Simulation summary

Mg2VN3 (magnesium vanadium nitride) (Cmc2_1), calculated at 600 K / r2SCAN meta-GGA / median free path (heat carriers) 30 nm / median speed (heat carriers) 4.5 km/s / median lifetime (heat carriers) 6.0 ps
ZrTaW2C4 (zirconium tantalum tungsten carbide) (P2_1/m), (010) facet, t_film = 6.2 Å / r2SCAN meta-GGA / mean distance to the nearest neighbour 2.048 Å / distance between the film's outermost nuclei 5.011 Å / shortest distance between two atoms 1.886 Å
Ti-Nb-Ru compound Ti2Nb2Ru (R-3m) / r2SCAN meta-GGA / formation energy -0.2 eV per atom
Ba-Ag-Au compound Ba4Ag5Au2 (P2/m) / r2SCAN meta-GGA / states at the Fermi level per eV per atom of its element (Ba 5d) 0.33 / states at the Fermi level per eV per atom of its element (Ag 4d) 0.012 / states at the Fermi level per eV per atom of its element (Au 5d) 0.022
Ba3SrMg2Si4O14 (Cm) / r2SCAN meta-GGA (remark: signs depend on the cell's orientation) / Pockels coefficient (r13) -0.14 pm/V / Pockels coefficient (r53) -0.04 pm/V / Pockels coefficient (r31) 0.03 pm/V / Pockels coefficient (r33) 0.02 pm/V
GaAl3N3As (P3m1), -1.6% biaxial strain in the (0001) plane / HSE06 hybrid DFT / volume 13 Å³ per atom
Hf3Ge2 (P4/mbm) / r2SCAN meta-GGA / interband ε2 (0.5 eV) 47 / interband ε2 (0.75 eV) 36 / interband ε2 (1 eV) 29 / interband ε2 (1.25 eV) 18 / interband ε2 (1.5 eV) 19 / interband ε2 (2 eV) 15
RbLiBaF4 (rubidium lithium barium fluoride) (Cmcm) / r2SCAN meta-GGA / hole mass (along c) 2.3 m_e / hole mass (along a) 4.3 m_e
MoReS2Te2 (Imm2), biaxially strained by -1.6% in the (001) plane / r2SCAN meta-GGA / longest distance from Te to its first shell of neighbours 2.895 Å / strain normal to the (001) plane 1.635 %
Mg-Rh-Ga compound Mg3Rh2Ga4 (C2/m) / r2SCAN meta-GGA / states at the Fermi level per eV per atom of its element (Rh 4d) 0.46 / states at the Fermi level per eV per atom of its element (Ga 4s) 0.048 / states at the Fermi level per eV per atom of its element (Ga 4p) 0.39
CrWMoO6 (chromium tungsten molybdenum oxide) (P-31c) / r2SCAN with spin–orbit coupling / orbital moments (spins along c, Cr) -0.017 μB / orbital moments (spins along c, W) -0.035 μB / orbital moments (spins along c, Mo) -0.076 μB / orbital moments (spins along [1 −1 0], Cr) -0.025 μB / orbital moments (spins along [1 −1 0], Mo) -0.073 μB
KBa2Al2F11 (potassium barium aluminum fluoride) (I4/mmm) / r2SCAN meta-GGA / energy above hull 16 meV/atom / cohesive energy 5.30 eV/atom / density 3.86 g/cm³